1. α-germanium selenide (space group Pnma, No. 62), 2D sheet, 4 monolayers: rev-vdW-DF2 cleavage energy Ecl 0.5 J m⁻²
2. LaRh2Sn2 (space group P4/nmm, No. 129): r2SCAN density 8.86 g cm⁻³, formation energy with respect to competing phases -19 meV per atom, cohesion energy 5.08 eV/atom, D(EF) 0.63 per eV per atom
3. TmMn6Ge6 (space group P6/mmm): r2SCAN formation energy -0.3 eV/atom
4. InBPSb (space group R3m): vdW-DF-C09 lowest optical phonon frequency at Γ (imaginary shown as negative) 59.53 cm^-1
5. BaSc3Sb2 (space group P4/nmm): PBE net spin moment 0.0 μB/atom
6. indium bismuthide (InBi) (space group P4/nmm, No. 129): r2SCAN rigidity modulus 14 GPa, Young's modulus 35 GPa
7. zincblende zinc selenide (space group F-43m, No. 216), uniaxially strained by -1.6% along [001]: PET-OMat-S (machine-learned potential) mean κ_lat (T = 300 K) 15.81 W m⁻¹ K⁻¹, lattice contribution to the thermal conductivity normal to the c axis at room temperature 15.78 W m⁻¹ K⁻¹, lattice contribution to the c-axis thermal conductivity at room temperature 15.86 W m⁻¹ K⁻¹, κl,avg (300 K, no isotope scattering) 16.63 W m⁻¹ K⁻¹ [measured: unstrained ZnSe (cubic, F-43m): thermal conductivity 18 W/(m K) (single crystal); unstrained ZnSe (sphalerite, F-43m): thermal conductivity 19 W/(m K)]
8. ordered InSe0.5S0.5 (space group P63mc, No. 186), 2D sheet, 1-layer slab: PBE+D3(BJ) cleavage energy Ecl 0.3 J m⁻²
9. CaCdSi2O6 (space group C2/c): r2SCAN formation energy -2.8 eV/atom
10. Na3RhF6 (space group P21/c): HSE06 calculated lowest direct bandgap 4.68 eV
11. ReRu (space group Pmma, No. 51): PBEsol, fully quasi-harmonic mean linear thermal expansion coefficient at room temperature (full QHA, PBEsol) 5.6 ×10⁻⁶ K⁻¹
12. delta-titanium hydride: LDA density of states within about 0.2 eV of the Fermi energy 0.558 states/eV per atom, ⟨vF⟩ 1.959 10⁵ m/s, direction-averaged Drude plasma frequency 3.014 eV, ρ × λ (directional average) 10.41 10⁻¹⁶ Ω m²